Q: What does a study of an altermagnet's splitting in HSE06 (with r²SCAN's k-mesh correction) give for Nd2CuO4 [Cmce] (remark: from a coarse k-mesh)?
A: The HSE06 mean altermagnetic band splitting is 0.009 eV.

Q: What does a study of an altermagnet's splitting in HSE06 (with r²SCAN's k-mesh correction) give for BaRu2O5F2 [C2]?
A: The HSE06 mean altermagnetic band splitting is 0.101 eV.

Q: What does a test of r²SCAN's magnetic order (no splitting calculated) give for NiAs-type CrSe [P63/mmc]?
A: The HSE06 mean altermagnetic band splitting is 0.000 eV.

Q: What does a study of an altermagnet's splitting in HSE06 (with r²SCAN+U's k-mesh correction) give for La2NiO3F2 [Cccm]?
A: The HSE06 mean altermagnetic band splitting is 0.013 eV.

Task: estimate the a study of an altermagnet's splitting in HSE06 (with r²SCAN's k-mesh correction) result for NaMnMoN3 [Cc].
Answer: HSE06 mean altermagnetic band splitting 0.082 eV

Q: What does a test of r²SCAN+rVV10's magnetic order (no splitting calculated) give for AgHgMnCl5 [Cc]?
A: The HSE06 mean altermagnetic band splitting is 0.000 eV.

Q: What does a test of r²SCAN+rVV10's magnetic order (no splitting calculated) give for KOsO2F2 [P4/mbm]?
A: The HSE06 mean altermagnetic band splitting is 0.000 eV.

Q: What does a test of r²SCAN+U's magnetic order (no splitting calculated) give for NiMn2(BO3)2 [Pnn2]?
A: The HSE06 mean altermagnetic band splitting is 0.000 eV.

Q: What does a test of r²SCAN+U's magnetic order (no splitting calculated) give for Cs4Ni3F10 [Cmce]?
A: The HSE06 mean altermagnetic band splitting is 0.000 eV.

Q: What does a test of r²SCAN's magnetic order (no splitting calculated) give for NdMnSbO [P4/nmm]?
A: The HSE06 mean altermagnetic band splitting is 0.000 eV.

Q: What does a study of an altermagnet's splitting in HSE06 (with r²SCAN+U's k-mesh correction) give for TlSr2MnO5 [Ima2]?
A: The HSE06 mean altermagnetic band splitting is 0.027 eV.

Task: estimate the a study of an altermagnet's splitting in HSE06 (with PBE+U's k-mesh correction) result for Mn2FeF6 [P42/mnm].
Answer: HSE06 mean altermagnetic band splitting 0.015 eV

Task: estimate the a test of r²SCAN's magnetic order (no splitting calculated) result for Ba2La2Cu2Ti2O11 [P4/mmm].
Answer: HSE06 mean altermagnetic band splitting 0.000 eV

Task: estimate the a test of r²SCAN+U's magnetic order (no splitting calculated) result for Rb4ScCr2F12 [Cm].
Answer: HSE06 mean altermagnetic band splitting 0.000 eV

Q: What does a test of r²SCAN's magnetic order (no splitting calculated) give for BaCuB2O5 [C2]?
A: The HSE06 mean altermagnetic band splitting is 0.000 eV.

Q: What does a study of an altermagnet's splitting in HSE06 (with PBEsol's k-mesh correction) give for Mn2SnS4 [I-42m]?
A: The HSE06 mean altermagnetic band splitting is 0.042 eV.

Q: What does a test of r²SCAN+U's magnetic order (no splitting calculated) give for MnTaO3F [Cc]?
A: The HSE06 mean altermagnetic band splitting is 0.000 eV.

Task: estimate the a study of an altermagnet's splitting in HSE06 (with r²SCAN's k-mesh correction) result for MnFeO2(OH)2 [Pmn21].
Answer: HSE06 mean altermagnetic band splitting 0.005 eV

Q: What does a test of r²SCAN's magnetic order (no splitting calculated) give for OsNCl4 [Cmc21]?
A: The HSE06 mean altermagnetic band splitting is 0.000 eV.

Q: What does a test of r²SCAN+U's magnetic order (no splitting calculated) give for LiMnGaF6 [P42nm]?
A: The HSE06 mean altermagnetic band splitting is 0.000 eV.

Task: estimate the a study of an altermagnet's splitting in HSE06 (with r²SCAN+U+rVV10's k-mesh correction) result for Ni2MnF6 [P42/mnm].
Answer: HSE06 mean altermagnetic band splitting 0.055 eV

Task: estimate the a study of an altermagnet's splitting in HSE06 (with r²SCAN+U's k-mesh correction) result for LiNbO3-type FeInO3.
Answer: HSE06 mean altermagnetic band splitting 0.037 eV

Q: What does a study of an altermagnet's splitting in HSE06 (with r²SCAN+U's k-mesh correction) give for KCoMnF7 [C2/c]?
A: The HSE06 mean altermagnetic band splitting is 0.143 eV.

Task: estimate the a study of an altermagnet's splitting in HSE06 (with PBEsol's k-mesh correction) result for Mg3Ni2Al2O8 [C2/m] (remark: from a coarse k-mesh).
Answer: HSE06 mean altermagnetic band splitting 0.093 eV